Computed values

* Rb2USi4O12 (P-1), at 300 K: DFT-r2SCAN median heat-carrier speed 1.3 km s⁻¹
* La$_{10}$Se$_{19}$ (P4$_2$/n): r2SCAN+rVV10 shifted to the HSE06 gap refractive index n (λ → ∞) 3.17, optical permittivity ε$_{opt}$ 10.0, n(589 nm) 4.00, Δn(λ → ∞) 0.550, double refraction for 589 nm light 1.347, direct absorption onset at α = 1 μm⁻¹ 1.83 eV
* Sb2SeS2 (C2/m), electrons: r2SCAN + SOC (remark: The undoped crystal's own electrons and holes change the coefficient by 10 μV/K or more up to 10¹⁸ per cm³ at 900 K, and the second set's often at heavier doping and lower temperature too. Those values hang on the gap, and on giving electrons and holes the same relaxation time. r2SCAN usually makes a gap too narrow. HSE06 gives these bands a gap of 1.36 eV) (S²σ/τ)_max at T = 300 K 9.8 ×10¹⁰ W/(m K² s), (S²σ/τ)_max at T = 600 K 21 ×10¹⁰ W/(m K² s), (S²σ/τ)_max at T = 900 K 29 ×10¹⁰ W/(m K² s)
* Bi$_7$O$_5$F$_{11}$ (C2): r2SCAN with independent particles and HSE06's gap, where absorption reaches 1 per μm threshold energy hν for an absorption coefficient of 1 per micron 5.42 eV
* ordered TiTa$_{0.5}$Nb$_{1.5}$ (P$\bar{1}$): DFT-r2SCAN avg. Bader vol. (Ti) 12.5 Å³, avg. Bader vol. (Ta) 22.1 Å³, avg. Bader vol. (Nb) 19.7 Å³
* Sr$_3$ZnPdO$_6$ (R$\bar{3}$c), Va$_{Sr}$ defect: r2SCAN with HSE06 band edges double acceptor level (-/2-) above E$_v$ 0.91 eV, double acceptor level (-/2-) below E$_c$ 2.91 eV
* PrZnSbO (P4/nmm): DFT-r2SCAN rigidity modulus 28 GPa, elastic modulus 73 GPa
* Hg3ZnSeTe3 (Pmm2): DFT-HSE06 cell volume per atom 32 Å^3/atom
* FeNiPt$_2$ (P4/mmm): DFT-r2SCAN magnitude of the Fe spin magnetic moment with spin-orbit coupling 3.47 μB, magnitude of the Ni spin magnetic moment with spin-orbit coupling 0.96 μB, magnitude of the Pt spin magnetic moment with spin-orbit coupling 0.43 μB, net spin moment μ$_S$ from a spin-orbit calculation 5.10 μB per formula unit
* BaZrO$_3$ (I4/mcm), +3% shear strain between [110] and [001]: DFT-PBEsol low-frequency dielectric constant 54; vs experiment: unstrained BaZrO3 (Pm-3m): static permittivity 43 (ceramic, at 1 MHz)
* RbMgSn (C2/m): DFT-r2SCAN cell volume per atom 36 Å^3/atom
* Au<sub>2</sub>N<sub>4</sub>TeSe (P1): r2SCAN+D3(BJ) crystallographic density D$_x$ 5.674 g cm⁻³, mean nearest-neighbour (NN) spacing 1.794 Å, lattice constant a 3.793 Å, cell parameter along the b axis 6.344 Å, unit-cell edge length c 8.082 Å, mean nearest-neighbour (NN) distance of tellurium for a coordination number of 3 2.608 Å
* γ-Y$_2$Si$_2$O$_7$ (P2$_1$/c), F$_{O}$ defect, site 4e at 0.29 0.55 0.14, in the growth that favours it most: r2SCAN with HSE06 band edges (remark: further charges may be stable) defect formation enthalpy with the Fermi energy at midgap 0.38 eV
* C$_{20}$H$_5$F$_5$ (P$\bar{1}$): r2SCAN+rVV10 cell volume per atom 12 Å^3/atom
* P4/nmm BiOF(001) on R-3c Al2O3(11-23): r2SCAN+rVV10 work of separation W$_{sep}$ 1.25 J/m², smallest cross-interface atomic separation 1.75 Å, interface dipole potential -0.604 eV
* ordered TiTa$_{2.5}$Nb$_{2.5}$ (C2/m): DFT-r2SCAN Ti 3d PDOS at E$_F$ (states/eV/Ti atom) 1.54, Ta 5d PDOS at E$_F$ (states/eV/Ta atom) 1.12, Nb 4d PDOS at E$_F$ (states/eV/Nb atom) 1.17
* Ba2Zn3Ga4Ge (P-4m2): DFT-r2SCAN crystallographic density D$_x$ 6.21 g cm⁻³
* LaRhCu$_4$ (Cmmm): DFT-r2SCAN ε′(633 nm) -7.6, imaginary part of the dielectric function at 633 nm 28
* VFe$_3$Ga (Cmcm): DFT-r2SCAN magnetic moment per atom 1.2 μ_B/atom
* Ba$_2$CrNbO$_6$ (Fm$\bar{3}$m): WC (remark: not the ground state) maximum site-projected spin moment 2.474 μB
* MoO$_2$ (R3m): r2SCAN+U+rVV10 bulk/shear modulus ratio 1.78, longitudinal sound velocity v$_L$ 5.56 km s⁻¹, sound velocity v$_T$ (shear mode) 3.15 km s⁻¹, average acoustic velocity 3.50 km s⁻¹, Debye characteristic temperature 466 K, minimal lattice thermal conductivity (k$_{min}$) 1.3 W m-1 K-1
* SnCl2·2H2O (P21/c): r2SCAN+rVV10 shifted to the HSE06 gap direct absorption onset at α = 1 μm⁻¹ 4.87 eV, calculated absorption threshold measured from the band-gap energy 0.10 eV, direct absorption onset at α = 10 μm⁻¹ 4.88 eV, absorption coefficient at 589 nm from direct transitions 0.00 per μm, ideal PCE at 0.5 μm absorber thickness (direct transitions only) 0.0 %
* rutile GeO2 (P42/mnm), As on Ge's site next to interstitial H: DFT-r2SCAN association energy for (As$_{Ge}$–H$_{i}$)$^{2+}$ formed from As$_{Ge}^{+}$ + H$_{i}^{+}$ (energy released on pairing) -0.37 eV, association energy for (As$_{Ge}$–H$_{i}$)$^{0}$ formed from As$_{Ge}^{-}$ + H$_{i}^{+}$ (energy released on pairing) 0.83 eV
* MgHfTiAg (P4mm): RPA@r2SCAN E$_f$ -0.1 eV atom⁻¹
* CuZnTe$_2$ (R3m): r2SCAN+rVV10 optical absorption per unit volume of a small spherical particle in water between 400 and 700 nm 5.5 μm²/μm³, optical absorption per unit volume of a small spherical particle in water between 700 and 1350 nm 31 μm²/μm³
* Ga$_6$AlSn (P4/mmm): DFT-r2SCAN calculated E$_g$ 0.0 eV
* ordered InAs$_{0.4}$P$_{0.6}$ (R3m): PET-MAD-S 1.6 (machine-learned potential) G$_H$ 27.32 GPa, E$_{VRH}$ 71.35 GPa, elastic tensor component C$_{11}$ 103.9 GPa, elastic tensor component C$_{12}$ 42.87 GPa, elastic tensor component C$_{13}$ 36.07 GPa, elastic tensor component C$_{33}$ 112.6 GPa
* ordered Hf$_{0.5}$Zr$_{0.5}$O$_2$ (Pc), Al$_{Zr}$–W$_{Hf}$ center, an ordered alloy: DFT-HSE06 association energy for Fermi energy at mid-gap (energy released on pairing) 0.67 eV, association energy for neutral defects (energy released on pairing) 2.79 eV
* HfAu$_6$In (C2/m), neutral Au$_{In}$ defect, 32-atom cell: DFT-HSE06 density of electronic states g(E) within roughly 0.4 eV on either side of the Fermi level 0.239 states/eV per atom
* C16H20Gd2O20S2 (P-1): r2SCAN+rVV10 electric field gradient (EFG) V$_{zz}$ at gadolinium nuclei 10.6 ×10²¹ V/m², η$_Q$(Gd) 0.61, Gd NQCC (absolute value) 324 MHz, highest-frequency Gd NQR line 172 MHz, electric field gradient (EFG) V$_{zz}$ at sulfur nuclei -1.56 ×10²¹ V/m², η$_Q$(S) 0.52
* Fe$_3$Ni$_7$Pd$_2$ (C2/m): DFT-r2SCAN minimum Fe–Ni interatomic distance 2.42 Å, minimum Ni–Pd interatomic distance 2.54 Å
* HfNb$_2$Cu (P4/mmm): DFT (LDA) E$_f$ 0.1 eV atom⁻¹